At the DFT (r2SCAN) level, Ga_Al (site 1 of 5) in MgLa2Al7 in P-4m2 (1-in-28 replacement) shows a substitutional energy of -0.16 eV.